At the r2SCAN level, WSb2 (I4/mcm) shows a unit cell volume of 251.5 Å³ and a number of atoms in the cell of 12.
According to PBE, Ba2PtAuAs2 (P-6m2) has a conventional cell volume of 163.9 Å³ and a number of atoms in the cell of 6.
At the PBE level, C4MnSc2Ti (Immm) shows a volume of the conventional unit cell of 171.5 Å³ and a number of formula units Z of 2.
According to LDA, As4Ga4InSb (Imm2) has a conventional cell volume of 492.8 Å³, a number of formula units Z of 2 and a volume per atom of 24.64 Å³.
According to r2SCAN+U+rVV10, Cl6KMo2O2 (C2/m) has a volume of the unit cell (Z = 2) of 478.5 Å³.
According to r2SCAN, Cl2Li5N (P-3m1) has a volume of the unit cell of 109.6 Å³, a number of formula units Z of 1 and a volume per atom of 13.70 Å³.
At the PET-OMat-S (machine-learned potential) level, CdMgTe2 (R3m) shows a volume of the unit cell (hexagonal axes) of 425.1 Å³ and a number of formula units Z of 3.
At the r2SCAN level, Hf3In2Ga (Pbcm) shows a conventional cell volume (Z = 4) of 495.4 Å³ and a volume per atom of 20.64 Å³.
At the r2SCAN level, Bi2Cs5Cu (R-3m) shows a unit cell volume (hexagonal axes, Z = 3) of 1127 Å³ and a volume per atom of 46.94 Å³.
At the PET-OMAD-S (machine-learned potential) level, ZnLu2S4 (Fd-3m) shows a unit cell volume (56 atoms) of 1219 Å³ and a volume per atom of 21.77 Å³.
At the r2SCAN level, Dy2Ti2O7 (Fd-3m) shows a cell volume (88 atoms) of 1025 Å³.
According to PBEsol+D3(BJ), BrCd2Cl3 (P-6m2) has a unit-cell volume (6 atoms) of 178.6 Å³.
At the PBEsol level, T1-phase NaNbO3 (Cmcm) shows a unit-cell volume of 472.3 Å³ and a number of atoms in the cell of 40.
At the PET-OMat-S (machine-learned potential) level, CrN2V (P63/mmc) shows a unit-cell volume of 67.18 Å³, a number of formula units Z of 2 and a volume per atom of 8.398 Å³.
At the r2SCAN level, AlBa2In (Imm2) shows a unit cell volume of 284.0 Å³ and a number of formula units Z of 2.
According to r2SCAN, EuNb4S5 (P-6m2) has a unit cell volume of 171.1 Å³ and a number of atoms in the cell of 10.